Calculated properties

Compound	Symmetry	Case	Functional	Result
As4SOSe4	Cm	-	rVV10	heat of formation -0.25 eV per atom
SrLaAgSi₃	Fmmm, orthorhombic	-	r²SCAN	C11 168 GPa; C12 37.4 GPa; C13 47.2 GPa; C22 109 GPa; C23 36.3 GPa; C33 164 GPa
Am₄Ti₄O₉S₄	Cm, monoclinic	-	r²SCAN	heat of formation -2.91 eV per atom
gallium tantalate	C2/m, monoclinic	valence-band holes	HSE06 + spin-orbit coupling	Seebeck coefficient S at T = 900 K and doping concentration 1e+18 cm⁻³ 844 μV/K; Seebeck coefficient S at T = 900 K and doping concentration 1e+19 cm⁻³ 646 μV/K; Seebeck coefficient S at T = 900 K and doping concentration 1e+20 cm⁻³ 448 μV/K; Seebeck coefficient S at T = 900 K and doping concentration 1e+21 cm⁻³ 250 μV/K
GeP2Se6	R3	-	r2SCAN+rVV10	C15 2.1 GPa
Hf6RhBi2	P-62m	-	r²SCAN	ε2 at 3 eV excluding the intraband (Drude) term 14; ε2 at 5 eV excluding the intraband (Drude) term 12
Ag₂HgSiTeS₃	Cm, monoclinic	-	r2SCAN+rVV10	effective hole mass parallel to b 0.40 m₀; hole eff. mass (23° from ab-plane normal) 1.2 m₀; effective mass of holes at 23° to the a-axis 2.2 m₀
Co3Ni12Ga	Im-3m	-	r²SCAN	V/N 10.7 Å^3/atom